Computed values

* BaCuSn2S4 (Cmcm): r2SCAN Fermi-level DOS including spin-orbit effects 0.28 per eV per atom
* P-4m2 AlGaAs2(100) [zincblende (110)] on P-4m2 InGaAs2(112) [zincblende (110)], fit 3: HSE06 (remark: not checked against measurements) valence band offset of AlGaAs2 with respect to InGaAs2 -0.40 eV, conduction band offset of AlGaAs2 with respect to InGaAs2 0.77 eV
* Pb2(BO3)Br (P321): r2SCAN highest polar longitudinal optical phonon frequency 1272 1/cm
* Y3PdCu2 (Cmmm): r2SCAN modulus of rigidity (G) 34.5 GPa, modulus of elasticity 90.6 GPa, transverse contraction ratio 0.31, mass per unit volume 6.59 g/cm³, bulk modulus of elasticity 81.1 GPa, elastic anisotropy index Aᵁ 0.00